DFT results

PET-OMAD-S (machine-learned potential) run on Al2NiRh (P4/mmm) finished: unit cell volume = 49.83 Å³, number of formula units Z = 1
r2SCAN+D3(BJ)-ATM run on AcCsSeS (P2/m) finished: unit cell volume (8 atoms) = 291.7 Å³
DFT-PBE run on NiNbSi (F-43m) finished: unit cell volume = 183.0 Å³, number of atoms in the cell = 12
DFT-r2SCAN run on Ti2Ga (I4/mmm) finished: unit cell volume (Z = 2) = 97.05 Å³, volume per atom = 16.18 Å³
SevenNet-l3i5 (machine-learned potential) run on Ag2CuBi (Pmm2) finished: unit cell volume = 158.5 Å³, number of atoms in the cell = 8
WC run on NbVTa2O10 (Amm2) finished: unit cell volume = 454.1 Å³, number of atoms in the cell = 28
r2SCAN+rVV10 run on Rb3B2C6 (R-3m) finished: unit cell volume (hexagonal axes) = 984.7 Å³, number of formula units Z = 3
DFT-PBE run on RbCuZrSe3 (Cmcm) finished: unit cell volume = 628.1 Å³, number of formula units Z = 4